DFT (r2SCAN) gives CaRu2AsP [I4mm] an EFG Vzz (Ca) of -1.93 ×10²¹ V/m², a Ca quadrupolar asymmetry parameter ηQ of 0.00, a Ca quadrupolar coupling magnitude of 1.90 MHz, a maximum calcium nuclear quadrupole resonance (NQR) frequency of 0.408 MHz, an EFG Vzz (Ru) of 2.49 ×10²¹ V/m² and a Ru quadrupolar asymmetry parameter ηQ of 0.89.

DFT (r2SCAN) gives NbPd₂V [P4/mmm] an EFG Vzz (Nb) of -1.31 ×10²¹ V/m², a Nb quadrupolar asymmetry parameter ηQ of 0.00, a Nb quadrupolar coupling magnitude of 10.1 MHz, a maximum niobium nuclear quadrupole resonance (NQR) frequency of 1.68 MHz, an EFG Vzz (V) of -0.25 ×10²¹ V/m² and a V quadrupolar asymmetry parameter ηQ of 0.00.

r²SCAN+U gives CoGa₂O₄ [P4₁22] an EFG Vzz (Co) of -10.1 ×10²¹ V/m², a Co quadrupolar asymmetry parameter ηQ of 0.96, a Co quadrupolar coupling magnitude of 103 MHz and a maximum cobalt nuclear quadrupole resonance (NQR) frequency of 19.8 MHz.

DFT (r2SCAN) predicts that Au₂Ba₈Ni [C2/m] has an EFG Vzz (Ni) of -2.29 ×10²¹ V/m², a Ni quadrupolar asymmetry parameter ηQ of 0.44, a Ni quadrupolar coupling magnitude of 8.99 MHz and a maximum nickel nuclear quadrupole resonance (NQR) frequency of 4.63 MHz.

DFT (r2SCAN) predicts that La2AgAu [P21/m] has an EFG Vzz (Ag) of -8.34 ×10²¹ V/m² and an Ag quadrupolar asymmetry parameter ηQ of 0.70.

DFT (r2SCAN) predicts that GaMnPd₅ [P4/mmm] has an EFG Vzz (Mn) of -0.24 ×10²¹ V/m², a Mn quadrupolar asymmetry parameter ηQ of 0.00, a Mn quadrupolar coupling magnitude of 1.90 MHz, a maximum manganese nuclear quadrupole resonance (NQR) frequency of 0.570 MHz, an EFG Vzz (Ga) of -1.57 ×10²¹ V/m² and a Ga quadrupolar asymmetry parameter ηQ of 0.00.

r²SCAN+U gives RbPuO3(SeO3) [P1] an EFG Vzz (Rb) of 2.39 ×10²¹ V/m², a Rb quadrupolar asymmetry parameter ηQ of 0.52, a Rb quadrupolar coupling magnitude of 7.72 MHz, a maximum rubidium nuclear quadrupole resonance (NQR) frequency of 4.03 MHz, an EFG Vzz (Se) of -33.2 ×10²¹ V/m² and a Se quadrupolar asymmetry parameter ηQ of 0.23.

DFT (r2SCAN) gives Mn₂NdSi₂ [I4/mmm] an EFG Vzz (Mn) of -0.03 ×10²¹ V/m², an EFG Vzz (Si) of 2.69 ×10²¹ V/m² and a Si quadrupolar asymmetry parameter ηQ of 0.00.